Simulation summary

We ran PET-OMat-S (machine-learned potential) on LiTaS3 [R3c] and found that its unit cell volume (hexagonal axes) is 584.9 Å³ and its number of formula units Z is 6.

We ran LDA on tetragonal Si2Sn [No. 119] and found that its unit cell volume is 289.7 Å³ and its number of atoms in the cell is 12.

We ran SevenNet-0 (machine-learned potential) on rhombohedral AsCTi2 [No. 166] (remark: doubtful: it relaxed to a cell whose proportions differ from the given one's by over 8%) and found that its unit cell volume (hexagonal axes, 12 atoms) is 162.2 Å³.

When monoclinic NRuW [No. 10] is calculated with PET-OMAD-S (machine-learned potential), the unit cell volume (Z = 2) is 68.16 Å³.

When orthorhombic GeSiSn2 [No. 25] is calculated with SevenNet-0 (machine-learned potential) (remark: doubtful: it relaxed to a cell whose proportions differ from the given one's by over 8%), the unit cell volume is 113.2 Å³, the number of formula units Z is 1 and the volume per atom is 28.29 Å³.

We ran SevenNet-0 (machine-learned potential) on tetragonal AsIn5P4 [No. 119] and found that its unit cell volume is 539.2 Å³ and its number of atoms in the cell is 20.

When PbGeS2 [R3m] is calculated with r2SCAN+rVV10, the unit cell volume (hexagonal axes) is 275.5 Å³ and the number of atoms in the cell is 12.

When monoclinic CuNb2O6 [No. 5] is calculated with r²SCAN, the unit cell volume (Z = 6) is 598.3 Å³ and the volume per atom is 11.08 Å³.

We ran r²SCAN on Ca2SnTe3 [I4/mmm] and found that its unit cell volume (12 atoms) is 391.7 Å³.

We ran PBE on tetragonal F4Sn [No. 139] and found that its unit cell volume is 152.6 Å³ and its number of atoms in the cell is 10.

When tetragonal CuPd2Ta [No. 139] is calculated with r2SCAN+SOC, the unit cell volume is 116.1 Å³, the number of formula units Z is 2 and the volume per atom is 14.51 Å³.

We ran r2SCAN+rVV10 on hexagonal AgBiK2 [No. 194] and found that its unit cell volume (8 atoms) is 268.2 Å³.

We ran r²SCAN on Er3Pd8Sb4 [Fm-3m] and found that its unit cell volume (120 atoms) is 2261 Å³.

When tetragonal BaF4Rb2 [No. 122] is calculated with r²SCAN, the unit cell volume (Z = 4) is 539.3 Å³ and the volume per atom is 19.26 Å³.

When monoclinic Na23S31Sb7 [No. 5] is calculated with r²SCAN, the unit cell volume is 2948 Å³, the number of atoms in the cell is 122 and the volume per atom is 24.16 Å³.

When AgYTe2 [P-421m] is calculated with PBE, the unit cell volume (8 atoms) is 239.7 Å³ and the volume per atom is 29.96 Å³.

We ran LDA on hexagonal CdMg3 [No. 194] and found that its unit cell volume is 167.2 Å³ and its number of formula units Z is 2.

We ran HSE06 on tetragonal AgAs3Ti2 [No. 115] and found that its unit cell volume is 102.6 Å³ and its number of formula units Z is 1.

When trigonal Ba3HfO9TiZr [No. 156] is calculated with PBEsol, the unit cell volume is 206.8 Å³ and the number of atoms in the cell is 15.

When rhombohedral BiMn2NaO6 [No. 146] is calculated with r2SCAN+U, the unit cell volume (hexagonal axes, Z = 3) is 321.0 Å³.

We ran PBE on monoclinic C5Hf2Ta3 [No. 12] and found that its unit cell volume (Z = 2) is 234.2 Å³.

We ran r²SCAN on orthorhombic Bi2CaO8Ta [No. 65] and found that its unit cell volume is 331.9 Å³ and its number of formula units Z is 2.

When tetragonal O10Pb3Ru3 [No. 119] is calculated with r²SCAN, the unit cell volume is 1645 Å³, the number of formula units Z is 8 and the volume per atom is 12.85 Å³.

When orthorhombic Ga3InO20Zn14 [No. 36] is calculated with r²SCAN, the unit cell volume is 1772 Å³ and the number of atoms in the cell is 152.

When cubic CoRuW6 [No. 200] is calculated with HISS, the unit cell volume is 118.2 Å³ and the number of atoms in the cell is 8.

When rhombohedral GeMo3Ta3Zn [No. 146] is calculated with PET-OMAD-S (machine-learned potential), the unit cell volume (hexagonal axes) is 376.2 Å³, the number of formula units Z is 3 and the volume per atom is 15.67 Å³.

We ran r²SCAN on hexagonal DyGaMn [No. 189] and found that its unit cell volume (Z = 3) is 184.0 Å³.

When orthorhombic GePbSn2 [No. 25] is calculated with PBEsol, the unit cell volume (4 atoms) is 132.0 Å³ and the volume per atom is 33.00 Å³.

We ran HSE06 on Ta2Mn2NbNi [C2/m] and found that its unit cell volume (Z = 2) is 169.5 Å³.

We ran r2SCAN+SOC on monoclinic Ge2NbSi2Ta [No. 12] and found that its unit cell volume is 184.4 Å³ and its number of formula units Z is 2.

We ran r2SCAN+rVV10 on InVO4 [Cmcm] and found that its unit cell volume (Z = 4) is 320.1 Å³.

When rhombohedral In2Lu2SeTe3 [No. 160] is calculated with r²SCAN, the unit cell volume (hexagonal axes, 24 atoms) is 760.8 Å³.